First-principles data

## IrTeI (No. 12)
r2SCAN+rVV10 results
cell volume V: 335.6 Å³
number of formula units Z: 4

## Al2Ga3InSb6 (No. 156)
BLYP results
unit-cell volume: 398.2 Å³
number of atoms in the cell: 12
volume per atom: 33.19 Å³

## Ti2ZrHfPb4O12 (No. 44)
PBE results
cell volume V: 564.6 Å³
number of formula units Z: 2
volume per atom: 14.11 Å³

## Zn4H2SCl4 (No. 186)
HSE06 results
cell volume V (66 atoms): 1593 Å³

## hexacelsian (barium aluminosilicate) (No. 147)
LDA results
unit cell volume: 184.6 Å³
number of atoms in the cell: 13

## TiZrSrBaO6 (No. 47)
rigid-ion Morse (force field) results
cell volume: 134.9 Å³
number of atoms in the cell: 10

## In2TeSe (P-6m2)
PET-OMAD-S+D3(BJ) (machine-learned potential) results
volume of the unit cell: 482.7 Å³
number of atoms in the cell: 16

## HgCd3Sb4As2P2 (No. 8)
AM05 results
cell volume: 568.1 Å³
number of formula units Z: 2